| formula | space group | method | G-modulus [GPa] | Young's modulus of elasticity [GPa] | ν | ρ [g/cc] | K [GPa] | universal anisotropic index |
|---|---|---|---|---|---|---|---|---|
| Ti2Pd3In | P-3m1 | r2SCAN | 33.9 | 94.6 | 0.40 | 9.00 | 151 | 2.2 |